DFT results

We ran r2SCAN on the (01$\bar{1}$8) facet of ordered Mg$_{0.5}$Hg$_{0.5}$S in R3m, No. 160 (top layer MgHgS$_{2}$, then MgHgS$_{2}$) and found that its average surface energy is 0.43 J m⁻² and its isotropic part of the mean tensile surface stress is 0.1 N/m.

When the (001) facet of C$_{20}$H$_{12}$FeN$_{8}$Pd in P$\bar{1}$, No. 2 (top layer C$_{2}$N$_{2}$, then FePd and, on the other side, top layer 2 H, then N) is calculated with r2SCAN+rVV10, the average surface energy is 0.36 J m⁻² and the isotropic part of the mean tensile surface stress is 0.1 N/m.

We ran r2SCAN on the (110) surface of SiO2 in Cc (ending in O over Si and, on the other side, ending in O over SiO) and found that its average surface energy is 2.03 J m⁻², its energy of filled surface states above the top of the valence band is 3.06 eV, its offset of the empty surface band minimum below the bulk CBM is 1.20 eV and its isotropic part of the mean tensile surface stress is 0.7 N/m. Experimentally, SiO2 (amorphous) has a mean surface energy of 0.27 J/m² (surface enthalpy).

When the (101) facet of RhAsO$_{4}$ in I4$_{1}$md, No. 109 (top layer As, then O and, on the other side, top layer O, then RhO$_{2}$) is calculated with r2SCAN, the average surface energy is 1.36 J m⁻² and the isotropic part of the mean tensile surface stress is -0.4 N/m.

When the (10-11) surface of Ti2GaN in P63/mmc (ending in N over Ga and, on the other side, ending in Ga over Ti) is calculated with r2SCAN, the average surface energy is 2.02 J m⁻² and the isotropic part of the mean tensile surface stress is 1.2 N/m.

We ran r2SCAN on the (001) facet of Ru$_{2}$SrSiP in I4mm, No. 107 (top layer half a layer of Sr, then P and, on the other side, top layer half a layer of Sr, then Si) and found that its average surface energy is 0.97 J m⁻² and its isotropic part of the mean tensile surface stress is 0.3 N/m.

We ran r2SCAN on the (100) facet of Ga$_{2}$Ta$_{3}$ in P4/mbm, No. 127 (top layer Ta, then Ga and, on the other side, top layer Ga, then Ta) and found that its average surface energy is 2.70 J m⁻² and its isotropic part of the mean tensile surface stress is 2.1 N/m.

We ran r2SCAN on the (100) facet of Ni$_{8}$N in Fm$\bar{3}$m, No. 225 (top layer 4 Ni, then Ni$_{4}$N and, on the other side, top layer Ni$_{4}$N, then 4 Ni) and found that its average surface energy is 2.04 J m⁻² and its isotropic part of the mean tensile surface stress is 2.7 N/m.

When the (012) facet of Sb$_{2}$F$_{13}$ in P$\bar{1}$, No. 2 (top layer F, then F and F and, on the other side, top layer F, then F, F, F and F) is calculated with r2SCAN+rVV10 (remark: The work function lies outside the usual range, so it may be wrong), the average surface energy is 0.094 J m⁻² and the isotropic part of the mean tensile surface stress is -0.1 N/m.

When the (001) facet of PtPdSr in Imma, No. 74 (top layer half a layer of Sr, then 2 Pd and, on the other side, top layer half a layer of Sr, then 2 Pt) is calculated with r2SCAN, the average surface energy is 1.13 J m⁻² and the isotropic part of the mean tensile surface stress is 1.5 N/m.

When the (110) surface of CdZn3S4 in P-43m (ending in CdZnS2 over S and, on the other side, ending in S over 2 Zn) is calculated with r2SCAN, the average surface energy is 0.51 J m⁻² and the isotropic part of the mean tensile surface stress is 0.2 N/m.

We ran r2SCAN on the (10$\bar{1}$1) facet of Ti$_{2}$CN in R$\bar{3}$m, No. 166 (top layer half a layer of Ti, then N and, on the other side, top layer half a layer of Ti, then C) and found that its average surface energy is 2.96 J m⁻² and its isotropic part of the mean tensile surface stress is 0.1 N/m.

We ran r2SCAN on the (11$\bar{1}$) facet of ordered CdGeAs$_{0.5}$P$_{1.5}$ in C2, No. 5 (top layer As, then CdGe and, on the other side, top layer CdP, then Ge) and found that its average surface energy is 0.69 J m⁻², its offset of the empty surface band minimum below the bulk CBM is 0.18 eV and its isotropic part of the mean tensile surface stress is 0.8 N/m.

We ran r2SCAN on the (110) facet of InPt$_{4}$Gd in F$\bar{4}$3m, No. 216 (top layer half a layer of Pt, then GdPt$_{2}$In) and found that its average surface energy is 1.39 J m⁻² and its isotropic part of the mean tensile surface stress is 1.8 N/m.

When the (100) surface of Sc3GaC in Pm-3m (ending in ScGa over Sc2C and, on the other side, ending in Sc2C over ScGa) is calculated with r2SCAN, the average surface energy is 1.58 J m⁻² and the isotropic part of the mean tensile surface stress is 0.6 N/m.

We ran r2SCAN on the (110) facet of Co$_{5}$La in Imma, No. 74 (top layer Co, then Co and LaCo$_{2}$ and, on the other side, top layer Co, then LaCo$_{2}$) and found that its average surface energy is 1.81 J m⁻² and its isotropic part of the mean tensile surface stress is 1.3 N/m.

When the (210) facet of HfMg$_{6}$S$_{8}$ in Fm$\bar{3}$m, No. 225 (top layer Mg$_{2}$HfS$_{4}$, then Mg$_{4}$S$_{4}$ and, on the other side, top layer Mg$_{4}$S$_{4}$, then Mg$_{2}$HfS$_{4}$) is calculated with r2SCAN, the average surface energy is 0.77 J m⁻², the energy of filled surface states above the top of the valence band is 0.58 eV and the isotropic part of the mean tensile surface stress is 0.4 N/m.

We ran r2SCAN on the (010) surface of CdP2 in Pna21 (ending in P over P and, on the other side, ending in Cd over P) and found that its average surface energy is 0.82 J m⁻² and its isotropic part of the mean tensile surface stress is 0.8 N/m.

We ran r2SCAN on the (010) surface of SrGa2O4 in Ama2 (ending in Sr2O2 over Ga2O2 and, on the other side, ending in Ga2O2 over O) and found that its average surface energy is 1.16 J m⁻², its energy of filled surface states above the top of the valence band is 0.70 eV and its isotropic part of the mean tensile surface stress is -0.6 N/m.

We ran r2SCAN on the (101) facet of W$_{7}$Ta in P4/mmm, No. 123 (top layer 2 W, then 2 W and 2 W and, on the other side, top layer TaW, then 2 W) and found that its average surface energy is 3.86 J m⁻² and its isotropic part of the mean tensile surface stress is 2.2 N/m.

When the (110) surface of Y3Ir2 in I4/mcm (ending in Ir over 4 Y and, on the other side, ending in Y8Ir10 over Ir) is calculated with r2SCAN, the average surface energy is 1.36 J m⁻² and the isotropic part of the mean tensile surface stress is 0.7 N/m.

When the (100) facet of C15 Cu$_{2}$Mg (top layer Mg, then 2 Cu and, on the other side, top layer 2 Cu, then Mg) is calculated with r2SCAN, the average surface energy is 1.47 J m⁻² and the isotropic part of the mean tensile surface stress is 0.8 N/m.

We ran r2SCAN+rVV10 on the (100) facet of NbS$_{3}$-HP (top layer half a layer of S, then S and, on the other side, top layer S, then S, half a layer of S and Nb) and found that its average surface energy is 0.39 J m⁻² and its isotropic part of the mean tensile surface stress is 0.2 N/m.

We ran r2SCAN+rVV10 on the (101) surface of MgCdSn2P4 in I-4 (ending in half a plane of P over Cd, P and Sn and, on the other side, ending in half a plane of P over Mg) and found that its average surface energy is 0.92 J m⁻², its offset of the empty surface band minimum below the bulk CBM is 0.63 eV and its isotropic part of the mean tensile surface stress is 2.0 N/m.